Simulation summary

Crystal & Space group & Theory & Result \\
\hline
Ga4 Ir2 Ru1 Sn1 & Pnn2, No. 34 & r²SCAN & cell volume (32 atoms) 503.0 Å³ \\
Ag1 Ba1 Bi1 & P6$_{3}$/mmc, No. 194 & r2SCAN+D3(BJ) & cell volume (6 atoms) 195.7 Å³ \\
4H hexagonal Ag & - & GFN1-xTB (tight binding) & cell volume 75.63 Å³; number of atoms in the cell 4 \\
CaSc2Pd3 & P4/mmm & SevenNet-l3i5 (machine-learned potential) & cell volume (6 atoms) 117.7 Å³ \\
Cr4AlGa & Cmmm & GGA-PBEsol & cell volume 145.6 Å³; number of formula units Z 2 \\
Ba1 P2 Pd2 & P4/mmm, No. 123 & r²SCAN & cell volume (5 atoms) 104.7 Å³; volume per atom 20.93 Å³ \\
Ba2 O6 Ta1 Zr1 & Fm$\bar{3}$m, No. 225 & HSE & cell volume (40 atoms) 566.4 Å³ \\
Co6 Hf4 In1 Mg3 & Pm, No. 6 & HSE & cell volume (14 atoms) 223.4 Å³; volume per atom 15.95 Å³ \\
P1 W1 & P6$_{3}$/mmc, No. 194 & GGA-PBEsol & cell volume 113.2 Å³; number of atoms in the cell 8 \\
Mn2Rh2S5 & P3m1 & r2SCAN+rVV10 & cell volume (Z = 8) 1259 Å³; volume per atom 17.49 Å³ \\
In1 S3 Si1 & P$\bar{3}$1m, No. 162 & HSE06+D3 & cell volume 222.3 Å³; number of atoms in the cell 10 \\
C1 Hf2 Ni1 & Cmcm, No. 63 & r²SCAN & cell volume (Z = 4) 230.1 Å³ \\
Gd1 Ge2 Y1 & Amm2, No. 38 & r²SCAN & cell volume 184.5 Å³; number of atoms in the cell 8 \\
Ba1 Cd1 Cl1 P1 & R3m, No. 160 & rev-vdW-DF2 & cell volume (hexagonal axes) 351.2 Å³; number of formula units Z 3 \\
As2 Ba1 P1 & C2/m, No. 12 & GGA-PBEsol & cell volume 414.3 Å³; number of formula units Z 4; volume per atom 25.89 Å³ \\
Cl2 Hf2 N1 & P$\bar{3}$m1, No. 164 & r2SCAN+rVV10 & cell volume (Z = 1) 86.45 Å³; volume per atom 17.29 Å³ \\
B2 N1 P1 & Cmm2, No. 35 & PBE+D3(BJ) & cell volume 100.6 Å³; number of formula units Z 2 \\
Au1 Br4 Co1 Se2 & P2$_{1}$, No. 4 & r2SCAN+rVV10 & cell volume (16 atoms) 397.8 Å³; volume per atom 24.86 Å³ \\
Al1 As3 Ga1 In1 & Cm, No. 8 & MACE-MPA-0 (machine-learned potential) & cell volume (Z = 4) 612.8 Å³ \\
2H-NaTaS$_{2}$ & - & r²SCAN & cell volume (8 atoms) 141.2 Å³ \\
BaSrHf2O6 & R3 & r²SCAN & cell volume (hexagonal axes) 462.8 Å³; number of formula units Z 3; volume per atom 15.43 Å³ \\
Ag1 Al1 Y1 & P$\bar{6}$m2, No. 187 & optB86b-vdW & cell volume 127.5 Å³; number of atoms in the cell 6 \\
Cu1 N2 Rb1 Ti1 & P$\bar{4}$m2, No. 115 & vdW-DF-cx & cell volume (Z = 1) 82.51 Å³; volume per atom 16.50 Å³ \\
Ag2 Au1 Sn1 & P$\bar{6}$m2, No. 187 & MACE-MPA-0 (machine-learned potential) & cell volume 80.93 Å³; number of formula units Z 1 \\
GeSiCSn & Cm & GGA-PBEsol & cell volume (Z = 4) 287.2 Å³; volume per atom 17.95 Å³ \\
Y3Pt2Si2 & Cmcm & r²SCAN & cell volume (28 atoms) 572.9 Å³ \\
Cd1 P1 Sb1 & C2, No. 5 & r2SCAN+rVV10 & cell volume 315.8 Å³; number of atoms in the cell 12 \\
Co1 Mg1 Pt2 & P4/mmm, No. 123 & r²SCAN & cell volume 57.60 Å³; number of atoms in the cell 4 \\
C20 Fe1 Ta1 Ti18 & I4/m, No. 87 & r²SCAN & cell volume (Z = 2) 808.0 Å³; volume per atom 10.10 Å³ \\
rutile HfO2 & P42/mnm & PET-OMat-S (machine-learned potential) & cell volume (6 atoms) 76.18 Å³ \\
Y2Pt3PdGa2 & P3m1 & r²SCAN & cell volume 149.2 Å³; number of formula units Z 1; volume per atom 18.65 Å³ \\
CdMoIr2 & P4/mmm & HSE & cell volume (Z = 1) 62.04 Å³; volume per atom 15.51 Å³ \\